ordered Sc0.125Ga0.875N (Cm, no. 8), neutral Sc monovacancy (V(Sc)), Sc-rich chemical potentials
functional: r²SCAN
unrelaxed defect formation energy: 9.66 eV
change in total magnetic moment: 3 Bohr magnetons

BaLa2Ta2N6 (I4/mmm)
functional: r²SCAN
total magnetic moment per atom: 0.00 μB per atom

Sr3Ga4O9 (P-1), holes
functional: HSE06+SOC
remark: The holes are so heavy that they may hop rather than move in bands, which the calculation assumes
Seebeck coefficient at 300 K and a carrier concentration of 1e+18 cm⁻³: 726 μV K⁻¹
Seebeck coefficient at 300 K and a carrier concentration of 1e+19 cm⁻³: 528 μV K⁻¹
Seebeck coefficient at 300 K and a carrier concentration of 1e+20 cm⁻³: 328 μV K⁻¹
Seebeck coefficient at 300 K and a carrier concentration of 1e+21 cm⁻³: 120 μV K⁻¹

MoO(AsO4) (P4/n)
functional: r²SCAN+U+rVV10
average net Bader charge per Mo atom: 2.69 e
average net Bader charge per As atom: 2.91 e
average net Bader charge per O atom: -1.12 e

As3 P1 Sn2 Zn2 (C2, no. 5), (100) surface
functional: r²SCAN+rVV10
remark: may be polar
surface energy per unit area: 1.09 J/m²

Ti(0001) bonded to TeO2(101) (paratellurite structure)
functional: r²SCAN+rVV10
remark: the interface didn't stay intact
interfacial spacing d: 1.05 angstrom

PtCu2Sn2 (P-6m2)
functional: GGA-PBEsol
basal-plane resistivity scaling figure of merit (ρ0λ): 14.98 10⁻¹⁶ Ω m²
ρ0 × λ (∥ c): 17.58 10⁻¹⁶ Ω m²
Poisson's ratio (Voigt–Reuss–Hill average): 0.385
polycrystalline P-wave velocity: 3.925 km/s
polycrystalline shear wave velocity: 1.697 km/s
elastic-constant Debye temperature TD: 217.7 K

Be1 In2 Se4 (I-42m, no. 121)
functional: r²SCAN+rVV10
conduction-band effective mass parallel to the ab plane: 0.15 m₀
electron effective mass along c: 0.28 m₀

Ge13 Ir4 Nd3 (Pm-3n, no. 223)
functional: r²SCAN
ρ: 9.49 g/cm3

Bi1 La3 O7 (Cmcm, no. 63)
functional: HSE
min[E_CB2(k) − E_CB1(k)] for k near the CBM (HSE06, up to 5 eV): 1.19 eV
HSE06 max(⟨me*⟩, ⟨mh*⟩): 2.39 m₀
electron-hole mass asymmetry (larger mean m* over smaller mean m*, HSE06): 3.07

F12 Hg4 Rb3 (Im-3, no. 204)
functional: r²SCAN
E_f: -2.00 eV per atom

Zn0.375Cd0.625Se/CdS heterostructure (substrate: Zn0.625Cd0.375Se(001))
functional: HSE06+SOC
conduction band step from the first layer to the second layer: -0.121 eV
valence band step from the second layer to the first layer: 0.622 eV
calculated Eg(first layer): 1.60 eV
calculated Eg(second layer): 2.10 eV

Al2 Ca2 Ga2 Sr1 (R-3m, no. 166)
functional: r²SCAN
absorptive part of the interband relative permittivity at 0.5 eV: 9.7
absorptive part of the interband relative permittivity at 0.75 eV: 8.1
absorptive part of the interband relative permittivity at 1 eV: 9.2
absorptive part of the interband relative permittivity at 1.25 eV: 8.8
absorptive part of the interband relative permittivity at 1.5 eV: 9.9
absorptive part of the interband relative permittivity at 2 eV: 39

La1 P3 Zn3 (P63/m, no. 176)
functional: r²SCAN
remark: has imaginary modes
ωLO,max: 379 cm-1

Ba1 O7 Si2 Zn2 (Cmcm, no. 63)
functional: r²SCAN
bulk elastic modulus: 97 GPa

Li2 O4 U1 (Cmmm, no. 65)
functional: revPBE0
remark: doubtful: it relaxed to a cell whose proportions differ from the given one's by over 8%
calculated Eg (direct): 4.868 eV
G_VRH: 22.83 GPa
Hill Young's modulus EH: 58.50 GPa
Poisson's ratio (Voigt–Reuss–Hill average): 0.281
polycrystalline P-wave velocity: 3.678 km/s
polycrystalline shear wave velocity: 2.029 km/s